Simulation summary

When YbSnI4 [P2/m] is calculated with DFT-HSE06, the calculated E<sub>g</sub> is 2.42 eV.